{"formula": "cadmium hydroxide chloride", "sg": "P6_3mc", "xc": "r2SCAN+rVV10 shifted to the HSE06 gap", "n(0)": 1.83, "high-frequency relative permittivity": 3.35, "n at 589 nm": 1.86, "Δn(λ → ∞)": 0.014, "589 nm birefringence": 0.020, "νd": 38}
{"formula": "PaB3H12", "sg": "Fm-3c", "xc": "r2SCAN shifted to the HSE06 gap", "n(0)": 2.16, "high-frequency relative permittivity": 4.66, "n at 589 nm": 1.50, "optical absorption edge at 1 μm⁻¹ (direct transitions only) [eV]": 1.04, "theoretical offset of the absorption onset above the band gap [eV]": 0.01, "optical absorption edge at 10 μm⁻¹ (direct transitions only) [eV]": 1.07}
{"formula": "cesium hexachlorotitanate(III)", "sg": "C2/c", "xc": "r2SCAN+U+rVV10 shifted to the HSE06 gap", "n(0)": 1.71, "high-frequency relative permittivity": 2.92, "n at 589 nm": 1.74, "Δn(λ → ∞)": 0.011, "589 nm birefringence": 0.013, "νd": 34}
{"formula": "MnSn2B2O6", "sg": "C2/m", "xc": "r2SCAN+U+rVV10 shifted to the HSE06 gap", "n(0)": 2.11, "high-frequency relative permittivity": 4.46, "n at 589 nm": 2.24, "Δn(λ → ∞)": 0.190, "589 nm birefringence": 0.321, "optical absorption edge at 1 μm⁻¹ (direct transitions only) [eV]": 2.75}
{"formula": "MoScBa2O6", "sg": "I4/mmm", "xc": "r2SCAN+U shifted to the HSE06 gap", "n(0)": 2.26, "high-frequency relative permittivity": 5.12, "n at 589 nm": 2.38, "Δn(λ → ∞)": 0.048, "589 nm birefringence": 0.033, "optical absorption edge at 1 μm⁻¹ (direct transitions only) [eV]": 2.98}
{"formula": "(VO)3(AsO4)2·2H2O", "sg": "P-1", "xc": "r2SCAN+U shifted to the HSE06 gap", "n(0)": 1.95, "high-frequency relative permittivity": 3.82, "n at 589 nm": 2.02, "Δn(λ → ∞)": 0.230, "589 nm birefringence": 0.282, "νd": 16}
{"formula": "Ba3FeN3", "sg": "P63/m", "xc": "r2SCAN shifted to the HSE06 gap", "n(0)": 3.65, "high-frequency relative permittivity": 13.3, "n at 589 nm": 2.30, "Δn(λ → ∞)": 0.743, "589 nm birefringence": 0.165, "optical absorption edge at 1 μm⁻¹ (direct transitions only) [eV]": 0.46}
{"formula": "C12H13ClN2O4", "sg": "P21", "xc": "r2SCAN+rVV10 shifted to the HSE06 gap", "n(0)": 1.76, "high-frequency relative permittivity": 3.11, "n at 589 nm": 1.82, "Δn(λ → ∞)": 0.370, "589 nm birefringence": 0.414, "νd": 19}
{"formula": "Ba4SiAs4", "sg": "P-43n", "xc": "r2SCAN+rVV10 shifted to the HSE06 gap", "n(0)": 2.91, "high-frequency relative permittivity": 8.45, "n at 589 nm": 3.56, "optical absorption edge at 1 μm⁻¹ (direct transitions only) [eV]": 1.64, "theoretical offset of the absorption onset above the band gap [eV]": 0.04, "optical absorption edge at 10 μm⁻¹ (direct transitions only) [eV]": 1.95}
{"formula": "ThS2Br2", "sg": "P-1", "xc": "r2SCAN+rVV10 shifted to the HSE06 gap", "n(0)": 2.10, "high-frequency relative permittivity": 4.39, "n at 589 nm": 2.17, "Δn(λ → ∞)": 0.129, "589 nm birefringence": 0.144, "νd": 20}
{"formula": "α-Bi2O5Se", "xc": "r2SCAN shifted to the HSE06 gap + SOC", "n(0)": 2.22, "high-frequency relative permittivity": 4.92, "n at 589 nm": 2.31, "Δn(λ → ∞)": 0.081, "589 nm birefringence": 0.095, "νd": 19}
{"formula": "BaFr6Cl8", "sg": "Fm-3m", "xc": "r2SCAN+rVV10 shifted to the HSE06 gap", "n(0)": 1.57, "high-frequency relative permittivity": 2.48, "n at 589 nm": 1.59, "νd": 46, "optical absorption edge at 1 μm⁻¹ (direct transitions only) [eV]": 5.92, "theoretical offset of the absorption onset above the band gap [eV]": 0.21}
{"formula": "Rh2O3(II)-type indium sesquioxide", "xc": "r2SCAN shifted to the HSE06 gap", "n(0)": 2.06, "high-frequency relative permittivity": 4.24, "n at 589 nm": 2.14, "Δn(λ → ∞)": 0.015, "589 nm birefringence": 0.014, "optical absorption edge at 1 μm⁻¹ (direct transitions only) [eV]": 2.97, "experimental value": "In2O3 (Ia-3): electronic permittivity 4.5; In2O3 (cubic, Tl2O3 type, Ia-3): refractive index 2.08 (at 589.3 nm)"}
{"formula": "MoLiF6", "sg": "C2/m", "xc": "r2SCAN+U shifted to the HSE06 gap", "n(0)": 1.60, "high-frequency relative permittivity": 2.57, "n at 589 nm": 1.65, "Δn(λ → ∞)": 0.019, "589 nm birefringence": 0.010, "optical absorption edge at 1 μm⁻¹ (direct transitions only) [eV]": 2.26}
{"formula": "WNiCaSrO6", "sg": "Pc", "xc": "r2SCAN+U shifted to the HSE06 gap", "n(0)": 2.13, "high-frequency relative permittivity": 4.54, "n at 589 nm": 2.20, "Δn(λ → ∞)": 0.009, "589 nm birefringence": 0.009, "νd": 24}
{"formula": "SbOF3", "sg": "Cmcm", "xc": "r2SCAN+rVV10 shifted to the HSE06 gap", "n(0)": 1.62, "high-frequency relative permittivity": 2.63, "n at 589 nm": 1.64, "Δn(λ → ∞)": 0.009, "589 nm birefringence": 0.010, "νd": 39}
{"formula": "NpInNaCl6", "sg": "P-31c", "xc": "r2SCAN+rVV10 shifted to the HSE06 gap", "n(0)": 1.90, "high-frequency relative permittivity": 3.59, "n at 589 nm": 2.25, "Δn(λ → ∞)": 0.006, "589 nm birefringence": 0.032, "optical absorption edge at 1 μm⁻¹ (direct transitions only) [eV]": 2.16}
{"formula": "Y7CoCl12", "sg": "R-3", "xc": "r2SCAN+rVV10 shifted to the HSE06 gap", "n(0)": 2.54, "high-frequency relative permittivity": 6.43, "n at 589 nm": 1.68, "Δn(λ → ∞)": 0.257, "589 nm birefringence": 0.309, "optical absorption edge at 1 μm⁻¹ (direct transitions only) [eV]": 0.82}
{"formula": "VHfCa2O6", "sg": "C2/m", "xc": "r2SCAN+U shifted to the HSE06 gap", "n(0)": 2.10, "high-frequency relative permittivity": 4.41, "n at 589 nm": 2.16, "Δn(λ → ∞)": 0.093, "589 nm birefringence": 0.110, "optical absorption edge at 1 μm⁻¹ (direct transitions only) [eV]": 3.79}
{"formula": "Ca2Cs3I2Br5", "sg": "I4/mmm", "xc": "r2SCAN shifted to the HSE06 gap + SOC", "n(0)": 1.75, "high-frequency relative permittivity": 3.07, "n at 589 nm": 1.79, "Δn(λ → ∞)": 0.015, "589 nm birefringence": 0.018, "νd": 31}
{"formula": "C5H11Cl2N3", "sg": "P21", "xc": "r2SCAN+rVV10 shifted to the HSE06 gap", "n(0)": 1.67, "high-frequency relative permittivity": 2.78, "n at 589 nm": 1.69, "Δn(λ → ∞)": 0.104, "589 nm birefringence": 0.111, "νd": 43}
{"formula": "NaMnInBr4", "sg": "P21/m", "xc": "r2SCAN+U+rVV10 shifted to the HSE06 gap", "n(0)": 1.96, "high-frequency relative permittivity": 3.85, "n at 589 nm": 2.04, "Δn(λ → ∞)": 0.096, "589 nm birefringence": 0.113, "νd": 17}
{"formula": "Sr4Na3CsCl12", "sg": "Im-3", "xc": "r2SCAN+rVV10 shifted to the HSE06 gap", "n(0)": 1.61, "high-frequency relative permittivity": 2.58, "n at 589 nm": 1.63, "νd": 47, "optical absorption edge at 1 μm⁻¹ (direct transitions only) [eV]": 6.61, "theoretical offset of the absorption onset above the band gap [eV]": 0.06}
{"formula": "SrRhTeO6", "sg": "P312", "xc": "r2SCAN shifted to the HSE06 gap", "n(0)": 2.14, "high-frequency relative permittivity": 4.56, "n at 589 nm": 2.47, "Δn(λ → ∞)": 0.296, "589 nm birefringence": 1.353, "optical absorption edge at 1 μm⁻¹ (direct transitions only) [eV]": 1.82}